Ir<sub>2</sub>Ni<sub>2</sub>Co<sub>3</sub> [C2/m, No. 12] / r2SCAN+SOC / magnetic anisotropy constant: 12.0 MJ/m³ / magnetic anisotropy energy: 1.3 meV per magnetic atom / magnetic anisotropy field: 23 T / magnetic hardness parameter: 3.02 / bound on the energy product: 329 kJ/m³ / spin magnetisation: 1.29 T
zinc-blende GaAs [F-43m, No. 216], (H<sub>i</sub> + N<sub>As</sub>) complex / DFT-r2SCAN / binding energy (positive if they attract) (N_As(0) + H_i(+1) → N_As–H_i(+1)): 1.25 eV
LuSbTe<sub>3</sub> [R-3m, No. 166], temperature: 600, bands: hse06, carriers: holes, doping: 19 / strained cells' levels (r2SCAN, without spin-orbit coupling) / holes' deformation potential: 2.1 eV
MnV5Co8Ga2 [Amm2] / DFT-PBEsol (remark: doubtful: it relaxed to a cell whose proportions differ from the given one's by over 8%) / volume: 12 Å³ per atom
TaBiCa<sub>2</sub>O<sub>6</sub> [P2<sub>1</sub>/m, No. 11] / DFT-HSE06 / calculated band gap: 2.7 eV
SnCoTh [P-62m, No. 189], (0001) slab, Th<sub>3</sub>Co-terminated, with Co<sub>2</sub>Sn<sub>3</sub> beneath and, on the other side, Co<sub>2</sub>Sn<sub>3</sub>-terminated, with Th<sub>3</sub>Co beneath / DFT-r2SCAN / mean surface energy: 1.67 J/m² / mean tensile surface stress averaged over directions: 2.4 N/m
I4/mcm W5Si3(100) on Pmn21 AgCd2GaS4(100) / r2SCAN+rVV10 / shortest distance across: 2.42 Å / interface dipole: -0.617 eV
BiLi<sub>9</sub>Sb<sub>2</sub> [Immm, No. 71], under biaxial strain of -0.75% in the (001) plane / DFT-PBEsol (remark: without LO-TO splitting) / top optical phonon: 402 cm⁻¹
a-HfAlNbO<sub>x</sub> (Hf:Al:Nb = 76:19:5) / r2SCAN+rVV10 (remark: a learned potential made the glass; this method failed its lab check; its conductivities tend to be low) / Allen-Feldman thermal conductivity at 300 K: 0.840 W/(m K) / thermal diffusivity at 300 K: 0.333 mm²/s
Sc2Br2Cl [C2/m] / r2SCAN+rVV10 / energy above hull: 2 meV/atom / cohesive energy: 4.32 eV/atom / density: 3.55 g/cm³
In4Se3 [Pnnm] / r2SCAN+SOC (remark: The undoped crystal's own electrons and holes change the coefficient by 10 μV/K or more up to 10¹⁸ per cm³ at 600 K and up to 10¹⁹ at 900 K, and the second set's often at heavier doping and lower temperature too. Those values, of which some even have their sign reversed, hang on the gap, and on giving electrons and holes the same relaxation time. r2SCAN usually makes a gap too narrow. HSE06 gives these bands a gap of 0.59 eV) / undoped Seebeck coefficient (a, 300 K): -388 μV/K / undoped Seebeck coefficient (a, 600 K): -245 μV/K / undoped Seebeck coefficient (a, 900 K): -224 μV/K / undoped Seebeck coefficient (b, 900 K): -73 μV/K
Hg<sub>2</sub>GeSe<sub>4</sub> [I-4, No. 82] / HSE06, on the structure from r2SCANh, of the electrons alone, at long wavelengths / refractive index in HSE06: 2.858 / birefringence in HSE06: 0.084
Pt<sub>5</sub>Fe [C2/m, No. 12] / DFT-r2SCAN (remark: metallic, and in good metals electrons carry most of the heat) / bulk over shear modulus: 2.99 / longitudinal sound speed: 4.36 km/s / transverse sound speed: 2.10 km/s / mean sound speed: 2.36 km/s / Debye temperature: 285 K / minimum lattice thermal conductivity: 0.79 W/(m K)
CuCrW2O8 [C2/c] / r2SCAN+U / bulk modulus: 170 GPa
SnAg<sub>5</sub> [P-62m, No. 189], +2% biaxial strain in (0001), no Poisson relaxation / PET-OMat-S (machine-learned potential) (remark: without LO-TO splitting) / top optical phonon: 133 cm⁻¹
TaLaAs<sub>2</sub> [R-3m, No. 166] / rMS-RPBEl / energy of formation: -0.9 eV per atom
ZnPt<sub>6</sub>Mn<sub>2</sub> [P4<sub>2</sub>/mnm, No. 136] / DFT-r2SCAN / states at Fermi level with spin-orbit coupling: 0.53 per eV per atom / cohesive energy with spin-orbit coupling: 4.81 eV/atom
amorphous ZrO<sub>2</sub> with a crystalline Pt overlayer / r2SCAN with HSE06 band edges (remark: a learned potential made the glass; doubtful) / hole barrier: 2.603 eV
PuTh<sub>2</sub>Se<sub>3</sub> [P-3m1, No. 164] / r2SCAN+rVV10 / electrons per atom (filled shells, Th 6d): 2.8 / electrons per atom (filled shells, Th 5f): 0.6 / band centre from the Fermi level (filled shells, Th 5f): -1.89 eV / electrons per atom (filled shells, Pu 6d): 2.1 / electrons per atom (filled shells, Pu 5f): 5.6 / band centre from the Fermi level (filled shells, Pu 5f): -0.82 eV
monoclinic ZrO<sub>2</sub>, (Hf<sub>Zr</sub> + Hf<sub>Zr</sub>) complex / DFT-r2SCAN / binding energy (positive if they attract) (Hf_Zr(0) + Hf_Zr(0) → Hf_Zr–Hf_Zr(0)): 0.00 eV
Rh<sub>4</sub>Hf<sub>3</sub>Y [R-3m, No. 166] / DFT-r2SCAN / wavelength (dip in reflectance): 450 nm / reflectance (dip in reflectance): 39 %
NbKTe<sub>2</sub> [R-3m, No. 166] / PBEsol+DMFT at 600 K with a fixed double counting / magnetic ions' share of the states at the poorer edge of the gap by DMFT, taken as 0 if there is no gap or a wide band sets it: 0.00 %
Ba<sub>2</sub>NaO [Cmme, No. 67] / r2SCAN+rVV10 / interband ε2 (0.5 eV): 39 / interband ε2 (0.75 eV): 17 / interband ε2 (1 eV): 9.1 / interband ε2 (1.25 eV): 7.9 / interband ε2 (1.5 eV): 5.9 / interband ε2 (2 eV): 1.9
NbSbO4 [Cm] / DFT-r2SCAN / quadrupole coupling size (Sb): 357 MHz / highest NQR line (Sb): 105 MHz